Calculated properties

At the r2SCAN+rVV10 level, HgO (Cmcm, orthorhombic) shows a volume of the unit cell of 130.6 Å³ and a number of atoms in the cell of 8.
According to PET-MAD-S 1.6 (machine-learned potential), ordered In0.375Ga0.625As (P3m1, trigonal) has a volume of the unit cell of 399.1 Å³ and a number of atoms in the cell of 16.
At the PET-OMat-S (machine-learned potential) level, NbW4MoC6 (P-6m2, hexagonal) shows a volume of the unit cell of 128.7 Å³, a number of atoms in the cell of 12 and a volume per atom of 10.73 Å³.
According to GGA-PBEsol, TiCuAl3 (P3m1, trigonal) has a volume of the unit cell of 81.10 Å³ and a number of formula units Z of 1.
According to SevenNet-0 (machine-learned potential), Ti3Co5Al2 (P4/mmm, tetragonal) has a volume of the unit cell (Z = 1) of 126.6 Å³.
At the SCAN+rVV10 level, SbInF6 (R-3, rhombohedral) shows a volume of the unit cell (hexagonal axes, 24 atoms) of 360.1 Å³.
According to rigid-ion Morse (force field), ZrGe2O6 (Cm, monoclinic) (remark: doubtful) has a volume of the unit cell of 197.0 Å³ and a number of formula units Z of 2.
According to SevenNet-0 (machine-learned potential), Sb2POI (P4/nmm, tetragonal) has a volume of the unit cell (Z = 2) of 274.9 Å³ and a volume per atom of 27.49 Å³.
According to PBEsol+D3(BJ), LaSF (P4/nmm, tetragonal) has a volume of the unit cell of 107.8 Å³, a number of atoms in the cell of 6 and a volume per atom of 17.96 Å³.
According to HSE, Nb3SnGe5 (C2, monoclinic) has a volume of the unit cell (Z = 2) of 301.4 Å³.
According to r2SCAN+rVV10, NbMo2O8 (C2/m, monoclinic) has a volume of the unit cell (22 atoms) of 334.4 Å³ and a volume per atom of 15.20 Å³.
According to DFT-LDA, ZrRuFeSn (F-43m, cubic) has a volume of the unit cell (16 atoms) of 244.8 Å³.
According to r²SCAN, ScTc2Si (Cmcm) has a volume of the unit cell of 246.9 Å³ and a number of atoms in the cell of 16.
At the r²SCAN level, body-centered cubic Mo shows a volume of the unit cell of 31.41 Å³, a number of atoms in the cell of 2 and a volume per atom of 15.71 Å³.
According to r2SCAN+U, Be4Al5V3O16 (P21/m, monoclinic) has a volume of the unit cell (56 atoms) of 485.0 Å³.
At the GGA-PBEsol level, GeSiCSn (Pmm2, orthorhombic) shows a volume of the unit cell of 71.72 Å³, a number of atoms in the cell of 4 and a volume per atom of 17.93 Å³.